Calculated properties

With DFT (r2SCAN), we obtain for Li3Mn2TiSe6 in C2/m a volume of the unit cell of 462.0 Å³ and a number of formula units Z of 2.

Calculations on Mg2BeSTe2 in Imm2 with DFT (r2SCAN) yield a volume of the unit cell (12 atoms) of 313.7 Å³.

With MACE-MPA-0+D3(BJ) (machine-learned potential), we obtain for HfPtS2Se2 in P3m1 a volume of the unit cell (Z = 2) of 257.2 Å³.

Calculations on C4H10Se in P21 with PET-OMAD-S+D3(BJ) (machine-learned potential) yield a volume of the unit cell of 263.4 Å³, a number of formula units Z of 2 and a volume per atom of 8.780 Å³.

With vdW-DF3-opt2, we obtain for RhNiCuSn in F-43m a volume of the unit cell (16 atoms) of 224.0 Å³.

With DFT (r2SCAN), we obtain for Ag2Au2Zn7 in Imm2 a volume of the unit cell of 344.5 Å³ and a number of atoms in the cell of 22.

Calculations on GaAlPN in Pmm2 with DFT (LDA) yield a volume of the unit cell (Z = 1) of 59.73 Å³ and a volume per atom of 14.93 Å³.

Calculations on MgGeZn2O4 in Cm with DFT-PBEsol yield a volume of the unit cell of 195.8 Å³ and a number of formula units Z of 2.

With r²SCAN+U, we obtain for Ca2NiO2(PO4) in Cmc21 a volume of the unit cell (40 atoms) of 482.0 Å³.

With DFT (r2SCAN), we obtain for AgCuCdSnSe4 in I-4 a volume of the unit cell (Z = 2) of 419.5 Å³.

Calculations on Fe2PtPdB2 in Fmm2 with DFT-PBE yield a volume of the unit cell (Z = 4) of 261.6 Å³.

With DFT (LDA), we obtain for MgBe3Te4 in P-43m a volume of the unit cell (8 atoms) of 193.7 Å³ and a volume per atom of 24.21 Å³.

With r²SCAN+rVV10, we obtain for cubic perovskite CsMgCl3 in Pm-3m a volume of the unit cell (Z = 1) of 128.2 Å³.

Calculations on potassium metatitanate in Cmcm with r²SCAN+U yield a volume of the unit cell of 381.1 Å³ and a number of atoms in the cell of 24.

Calculations on FeCu7 in Fm-3m with DFT-PBEsol yield a volume of the unit cell of 368.6 Å³, a number of formula units Z of 4 and a volume per atom of 11.52 Å³.

Calculations on Sb2SeS3 in Cm with r²SCAN+D3(BJ) yield a volume of the unit cell (12 atoms) of 308.5 Å³ and a volume per atom of 25.70 Å³.

Calculations on Zr2Al in P-62m with DFT (r2SCAN) yield a volume of the unit cell of 126.7 Å³ and a number of atoms in the cell of 6.

With DFT (r2SCAN), we obtain for niobium pentoxide in P21/c a volume of the unit cell of 174.4 Å³ and a number of formula units Z of 2.

Calculations on Hf2Ni3CuAl2 in P3m1 with DFT-PBEsol yield a volume of the unit cell of 113.6 Å³ and a number of atoms in the cell of 8.

With DFT (r2SCAN), we obtain for Cs2PbCl3I in I4mm a volume of the unit cell of 593.7 Å³ and a number of formula units Z of 2.

With DFT (r2SCAN), we obtain for ordered Mg0.5Cd0.5Cr2Se4 in F-43m a volume of the unit cell (56 atoms) of 1248 Å³.

With MACE-MPA-0 (machine-learned potential), we obtain for ordered Ta1.5Nb0.5WCo in Pmm2 a volume of the unit cell of 125.6 Å³ and a number of atoms in the cell of 8.

With GFN1-xTB (tight binding), we obtain for ordered Si0.5Sn0.5 in R-3m a volume of the unit cell (hexagonal axes) of 327.5 Å³ and a number of atoms in the cell of 12.

Calculations on ordered FrMnBr0.5Cl2.5 in Amm2 with DFT (r2SCAN) (remark: not the ground state) yield a volume of the unit cell of 615.0 Å³ and a number of atoms in the cell of 20.